## Cu1 Rh2 W1 (space group Pmmn)
r²SCAN results
conventional cell volume: 108.9 Å³
number of formula units Z: 2

## Ba3NiRu2Ir3Sb5As (space group P1)
PET-OMat-S (machine-learned potential) results
conventional cell volume (15 atoms): 370.3 Å³

## Cd4OS3 (space group Pmn21)
HSE results
conventional cell volume (16 atoms): 367.4 Å³
volume per atom: 22.96 Å³

## zinc blende BAs
GFN1-xTB (tight binding) results
conventional cell volume (8 atoms): 104.5 Å³

## ZnTiO3 (space group R-3c)
SevenNet-0 (machine-learned potential) results
conventional cell volume (hexagonal axes): 317.7 Å³
number of formula units Z: 6

## AlBiTe2 (space group C2/c)
MACE-MPA-0 (machine-learned potential) results
conventional cell volume (Z = 4): 492.9 Å³
volume per atom: 30.80 Å³

## ordered PdIn0.75Ga0.25 (space group R3)
r²SCAN results
conventional cell volume (hexagonal axes): 411.6 Å³
number of atoms in the cell: 24

## defect chalcopyrite CdGa2Te4
GGA-PBEsol results
conventional cell volume: 439.3 Å³
number of formula units Z: 2

## BaTh4Co4 (space group Pmmn)
r2SCAN+rVV10 results
conventional cell volume (18 atoms): 426.6 Å³
volume per atom: 23.70 Å³

## Mg6 Sc1 Y1 (space group P-6m2)
r²SCAN results
conventional cell volume: 191.7 Å³
number of formula units Z: 1
volume per atom: 23.96 Å³

## B4 Cr3 (space group Immm)
BEEF-vdW results
conventional cell volume (14 atoms): 112.0 Å³

## Ca5ZnO6 (space group Amm2)
r²SCAN results
conventional cell volume (24 atoms): 371.3 Å³
volume per atom: 15.47 Å³

## Ag2 Ba3 Sb4 (space group C2/m)
PET-MAD-S 1.6 (machine-learned potential) results
conventional cell volume (18 atoms): 600.6 Å³

## S2 Si1 (space group Pnnm)
vdW-DF-C09 results
conventional cell volume: 102.1 Å³
number of atoms in the cell: 6

## Au1 B1 O2 (space group I-42d)
SCAN+rVV10 results
conventional cell volume: 150.4 Å³
number of atoms in the cell: 16

## Pd2 Pt1 Sn3 Y3 (space group P-62m)
GGA-PBEsol results
conventional cell volume (Z = 1): 190.3 Å³

## ordered Sn0.75Si0.25 (space group I-42d)
MACE-MPA-0 (machine-learned potential) results
conventional cell volume: 401.5 Å³
number of atoms in the cell: 16

## Ge1 O3 Sn1 (space group R-3)
vdW-DF-cx results
conventional cell volume (hexagonal axes): 443.4 Å³
number of atoms in the cell: 30

## SnB (space group R3m)
GGA-PBEsol results
conventional cell volume (hexagonal axes, Z = 6): 193.5 Å³

## Al3 Co2 Cu1 (space group I4/mmm)
HSE results
conventional cell volume (24 atoms): 281.3 Å³

## O6 Pu1 S1 (space group P21/c)
r²SCAN results
conventional cell volume: 522.9 Å³
number of formula units Z: 4

## As4 Ge1 Sn1 Zn2 (space group I-4)
r²SCAN results
conventional cell volume: 382.4 Å³
number of atoms in the cell: 16

## Ag2 Al1 Ga1 S4 (space group I-4)
PET-OMAD-S (machine-learned potential) results
conventional cell volume (16 atoms): 333.1 Å³

## Ga3AlN4 (space group Pm)
GGA-PBEsol results
conventional cell volume: 89.25 Å³
number of formula units Z: 1
volume per atom: 11.16 Å³